Simulation summary

When AlPSe$_{4}$ [#23] is calculated with r2SCAN+rVV10, the mean Bader basin volume (Al) is 6.2 Å³, the mean Bader basin volume (P) is 14.8 Å³ and the mean Bader basin volume (Se) is 36.6 Å³.
We ran r²SCAN on AgNi$_{5}$Sn$_{2}$ [#38] and found that its phonon-limited resistivity at 300 K is 12.0 μΩ cm.
We ran r2SCAN+rVV10 on La$_{6}$SeSi$_{2}$Te$_{3}$ [#12] and found that its states at Fermi level with spin-orbit coupling is 0.39 per eV per atom.
When GaNiO$_{6}$Si$_{2}$ [#146] is calculated with r²SCAN, the volume is 8.6 Å³/atom.
We ran PBEsol+SOC on BiRhF6 [R-3] and found that its theoretical band gap is 1.25 eV.
We ran LDA on AuV [#129] (remark: doubtful) and found that its shear modulus (Hill average) is 35.67 GPa, its Young's modulus (Hill average) is 101.2 GPa, its elastic constant C11 is 228.2 GPa, its elastic constant C12 is 211.6 GPa, its elastic constant C13 is 184.9 GPa and its elastic constant C33 is 240.3 GPa.
When a F$\bar{4}$3m ZnTe(110)/I$\bar{4}$2d CuAlTe$_{2}$(110) stack is calculated with r2SCAN+rVV10 with HSE06 band edges, the valence offset (film less substrate) is -0.17 eV.
We ran r²SCAN on Co$_{4}$Fe$_{3}$Ge [#123] (at 8 GPa) and found that its change in volume is -3.660 %.